Calculated properties

According to r2SCAN+rVV10, the fcc Th(110)/cubic LuNiSb(110) interface (remark: this method failed a lab check: work of separation) has a work of separation of 1.99 J/m².
At the r2SCAN+rVV10 level, the orthorhombic AlTaO4(010)/trigonal SiO2(10-11) interface, coincidence cell 2 shows a work of separation of 1.74 J/m², a shortest distance across of 1.64 Å and an interface dipole of -1.26 eV.
At the r2SCAN+rVV10 level, I4122 CdAs2(100) on P4/nmm AgLaOS(001) shows a work of separation of 0.96 J/m², a shortest distance across of 2.45 Å and an interface dipole of -0.97 eV.
According to r2SCAN+rVV10, a CuAu(101) coating on MoSi-terminated Mo3Si(001) (A15 type) has a work of separation of 2.98 J/m², a work of adhesion (at most twice the metal's surface energy) of 2.81 J/m², a contact angle of 0 degrees and a spacing of 2.18 Å.